Calculated properties

Sc3Co2Pd (P4/mmm) by r²SCAN -> volume of the unit cell 97.98 Å³, number of atoms in the cell 6
Ba2SrTi3O9 (Cm) by PET-OMat-S+D3(BJ) (machine-learned potential) -> volume of the unit cell (Z = 2) 382.6 Å³